When Cu2GaAlS4 (I-4) is calculated with DFT (LDA), the unit cell volume is 287.3 Å³ and the number of atoms in the cell is 16.
We ran DFT (LDA) on Sn2Se3 (R-3m) and found that its unit cell volume (hexagonal axes, Z = 3) is 368.0 Å³.
When CoNi3 (I4/mmm) is calculated with r2SCAN+rVV10, the volume of the unit cell (Z = 4) is 167.5 Å³.
When Sr2Pd3In (R-3m) is calculated with r2SCAN+D3(BJ)-ATM, the unit cell volume (hexagonal axes, Z = 3) is 389.5 Å³.
When Sc2MnNbO7 (Cm) is calculated with HISS, the volume of the conventional unit cell is 294.2 Å³ and the number of formula units Z is 2.
We ran DFT (LDA) on BaMnSb2 (I4/mmm) and found that its unit cell volume (16 atoms) is 447.7 Å³ and its volume per atom is 27.98 Å³.
When SrHfO3 (Pnma) is calculated with DFT (r2SCAN), the unit cell volume (Z = 4) is 273.0 Å³.
When Na5Co2F12 (P1) is calculated with r2SCAN+U, the unit cell volume is 235.6 Å³, the number of atoms in the cell is 19 and the volume per atom is 12.40 Å³.
When Hg2Zn5S5Te2 (R3m) is calculated with hybrid DFT (HSE06), the cell volume V (hexagonal axes, Z = 3) is 1014 Å³ and the volume per atom is 24.14 Å³.
We ran DFT (PBEsol) on Li3Pt3H4 (Pmmm) and found that its volume of the conventional unit cell is 91.40 Å³, its number of atoms in the cell is 10 and its volume per atom is 9.140 Å³.
We ran DFT (r2SCAN) on RbKMo2N4 (I-4) and found that its unit-cell volume (16 atoms) is 297.3 Å³.
When CsCu3TiS4 (P2_1/m) is calculated with DFT (r2SCAN), the unit cell volume is 405.7 Å³ and the number of atoms in the cell is 18.
When double perovskite Ca2InNbO6 is calculated with BLYP, the unit cell volume (20 atoms) is 263.4 Å³.
When NbCo2Al (P4/mmm) is calculated with DFT (PBEsol), the conventional cell volume (Z = 1) is 49.68 Å³.
We ran PET-OMat-S (machine-learned potential) on CuCd2GaS4 (I-42m) and found that its volume of the unit cell is 358.6 Å³ and its number of formula units Z is 2.
When TiNbWN3 (P-6) is calculated with r2SCAN+SOC, the cell volume is 60.94 Å³, the number of formula units Z is 1 and the volume per atom is 10.16 Å³.
When emplectite CuBiS2 is calculated with DFT (r2SCAN), the volume of the unit cell is 352.0 Å³ and the number of atoms in the cell is 16.
We ran r2SCAN+rVV10 on YInCl4 (C2/c) and found that its conventional cell volume (24 atoms) is 695.5 Å³.
When Nb2W3Mo2 (C2/m) is calculated with DFT (LDA), the unit-cell volume (Z = 2) is 219.1 Å³.
When Zr4PdZn3 (P4/mmm) is calculated with DFT (r2SCAN), the unit cell volume is 147.1 Å³ and the number of formula units Z is 1.
We ran PET-OMat-S (machine-learned potential) on SnO2 (C2/m) and found that its conventional cell volume is 350.1 Å³ and its number of atoms in the cell is 24.
We ran DFT (LDA) on half-Heusler ScPdSb and found that its unit cell volume (12 atoms) is 241.7 Å³.
We ran DFT (r2SCAN) on SrCaAu2Zn2 (P-3m1) and found that its unit cell volume is 140.1 Å³ and its number of formula units Z is 1.
When SiO(SO4) (P2_12_12_1) is calculated with DFT (r2SCAN), the unit cell volume is 300.2 Å³, the number of formula units Z is 4 and the volume per atom is 10.72 Å³.
We ran DFT (PBEsol) on Hg3NBr3 (Pm) and found that its volume of the unit cell (7 atoms) is 184.7 Å³.
When BaNi2(AsO4)2 (R-3) is calculated with r2SCAN+U, the unit cell volume (hexagonal axes) is 504.7 Å³ and the number of atoms in the cell is 39.
When SrCu4P2 (R-3m) is calculated with TM, the unit-cell volume (hexagonal axes, Z = 3) is 319.9 Å³.
We ran r2SCAN+U on AgCoF4 (Cmcm) and found that its unit cell volume (24 atoms) is 361.9 Å³.
We ran DFT (PBEsol) on antifluorite Ag2Te and found that its unit-cell volume (12 atoms) is 287.0 Å³ and its volume per atom is 23.92 Å³.
When Li4Tl2Al2Se3S5 (P1) is calculated with SevenNet-0 (machine-learned potential), the conventional cell volume is 378.7 Å³ and the number of atoms in the cell is 16.
We ran DFT (LDA) on zinc-blende InN and found that its cell volume (8 atoms) is 122.3 Å³.
When ZrTe3O8 (Ia-3) is calculated with B3LYP, the unit cell volume (96 atoms) is 1586 Å³ and the volume per atom is 16.52 Å³.